* CsCdIrBr6 [P312]: r²SCAN+rVV10 conduction-band effective mass 4.60 m0
* elpasolite-type Cs2NaAlF6, -1% biaxial strain in the (001) plane: PET-OMat-S (machine-learned potential) frequency of the lowest Γ-point optical mode (negative values denote imaginary frequencies) 78.33 cm⁻¹
* Ca2AlSbO6 [P21/c], (10-1) facet, terminated by 2 O over O, from the bulk band edges: r2SCAN meta-GGA conduction band minimum below the vacuum level 2.73 eV
* Gd2O3 [C2/m], on the lattice of In2O3: HSE06 hybrid DFT maximum atom-resolved spin moment 6.881 μB
* SiO2-Al2O3 glass (molar ratio 75.8:24.2): r²SCAN+rVV10 (remark: a learned potential made the glass) density 2.39 g/cm³
* CrMnPt6 [P4/mmm], +1% biaxial strain in the (110) plane: r2SCAN meta-GGA net magnetization 0.95 μB per atom
* Ti2CoAs [P21/m]: r2SCAN meta-GGA elastic modulus c44 103 GPa, elastic modulus c55 71.8 GPa, elastic modulus c66 106 GPa, elastic modulus c15 -18.6 GPa, elastic modulus c35 -19.7 GPa
* Hf3Cu4Ga2 [C2/m]: r2SCAN meta-GGA 4p orbital population per Ga atom (occupied states) 2.9, occupied Ga 4p band center relative to the Fermi level -2.89 eV
* Cu3AmTe3 [R-3]: r2SCAN meta-GGA principal EFG component Vzz at the Cu site -0.74 ×10²¹ V/m², Cu quadrupolar asymmetry parameter ηQ 0.45, Cu NQCC (absolute value) 3.92 MHz, highest-frequency Cu NQR line 2.03 MHz, principal EFG component Vzz at the Te site -2.30 ×10²¹ V/m², Te quadrupolar asymmetry parameter ηQ 0.75
* Sr(111) on LaB6(111) (calcium hexaboride structure): r²SCAN+rVV10 work of separation (WoS) 1.27 J/m², min(W_sep, 2γ_metal) 0.86 J/m², equilibrium contact angle 0 degrees, interfacial distance 2.29 Å
* Ba3Sc2V2P2O5 [I4/mmm]: r2SCAN meta-GGA shear modulus 50 GPa, E 128 GPa
* Sc5Ru4Pt [P4/mmm]: r2SCAN meta-GGA interband contribution to ε2 at 0.5 eV 55, interband contribution to ε2 at 0.75 eV 23, interband contribution to ε2 at 1 eV 15, interband contribution to ε2 at 1.25 eV 10, interband contribution to ε2 at 1.5 eV 9.2, interband contribution to ε2 at 2 eV 11
* Sn3GeTe4 [R3m], Te 3d5/2 core level: HSE06 hybrid DFT VBM-referenced binding energy (BE) 569.76 eV
* LiVCo2 [Fm-3m]: DFT (PBEsol) net magnetization 0.00 μB per atom
* Ca6SeS5 [C2/m]: HSE06 hybrid DFT average distance d_avg from S to the 6 nearest atoms 2.861 Å
* La2CoZnN [P4/mmm]: r²SCAN with spin–orbit coupling μ₀M_spin 0.19 T
* rhombohedral perovskite LaCuO3, +2.4% uniaxial strain along [11-20]: DFT (PBEsol) (remark: without LO-TO splitting) top zone-centre optical mode 589 cm⁻¹
* Gd3GaO6 [Cmc21], O(1s) photoemission peak, reference: IrO2, in space group 136: r2SCAN meta-GGA VBM-referenced binding energy (BE) 527.83 eV, BE shift -2.17 eV, initial-state contribution to the binding energy shift -3.69 eV, screening correction to the initial-state core-level shift 1.52 eV
* La6PdAu2N [P21/c]: r2SCAN meta-GGA density of states at the Fermi level 0.77 per eV per atom
* K2RuBr6 [C2/m]: r²SCAN+rVV10 shifted to the HSE06 gap theoretical excess of the optical onset over the energy gap 0.76 eV, E_onset (direct absorption, α = 10/μm) 2.57 eV, direct optical absorption coefficient α at λ = 589 nm 0.48 per μm, theoretical maximum power conversion efficiency of a 0.5 μm thick solar cell from direct absorption 15.0 %
* NaH2S2O4 [C2], As_{S} defect (2-fold site), 1 in 8: DFT (PBEsol) energy of substitution 1.16 eV
* Au14SbAs [Amm2]: r2SCAN meta-GGA nearest-neighbour bond length d(Au–As) 2.82 Å, Au–Au nearest-neighbor distance 2.88 Å, nearest-neighbour bond length d(Au–Sb) 2.90 Å
* Rb2PbCl6 [Fm-3m]: r²SCAN with spin–orbit coupling Seebeck coefficient S of the undoped material at 900 K -606 uV/K
* Rh2AgSn4 [R-3m], (10-11) surface, 3.6 Å film: r²SCAN+D3(BJ) work function Φ 4.30 eV